First-principles data

We ran r²SCAN+rVV10 on HgCdGeSe4 [I-4, No. 82] and found that its volume is 26.4 Å3/atom.
We ran r2SCAN on Y2SnS [R3m, No. 160] and found that its volume is 24.9 Å3/atom.
We ran PBEsol on RbCsMgBr4 [I4mm] and found that its single-crystal elastic constant C44 is 4.17 GPa, its max. Γ phonon freq. (computed cell) is 224.2 1/cm, its Poisson's ratio (Voigt–Reuss–Hill average) is 0.307, its polycrystalline longitudinal sound velocity is 2.691 km s⁻¹, its speed of sound (shear waves, polycrystal) is 1.421 km s⁻¹ and its Debye temperature from elastic constants is 145.0 K.
We ran r²SCAN+rVV10 on K2Se5 [C2/m] and found that its compression modulus is 24 GPa.
When SiO2 (silica) [Pn-3m, No. 224] is calculated with r2SCAN, the density ρ is 3.71 g/cm³, the signed distance to the hull of all other phases (positive above) is 338 meV per atom and the cohesive energy per atom is 6.13 eV/atom. Measurements on SiO2 (amorphous, fused quartz) find a density of 2200 kg/m³ (298 K). Measurements on SiO2 (α) find a cohesive energy of 1851 kJ/mol (0 K, from formation enthalpies).
We ran r²SCAN+rVV10 with HSE06 band edges on v_S in YAuS2 [R-3m, No. 166] (under the most favorable growth conditions for the defect) and found that its defect formation enthalpy with the Fermi energy at midgap is 2.31 eV.
When YMnAl [Pnma, No. 62] is calculated with r2SCAN, the magnetization M is 0.00 μ_B/atom.
When In2SiS3 [P-1, No. 2] is calculated with r²SCAN + SOC, the σ/τ in the direction of maximum conductivity at zero doping and T = 900 K is 0.0014 ×10¹⁸ per Ω m s, the σ/τ (no doping, second principal direction, T = 900 K) is 0.0012 ×10¹⁸ per Ω m s and the undoped σ/τ along the least conducting axis at 900 K is 0.00049 ×10¹⁸ per Ω m s.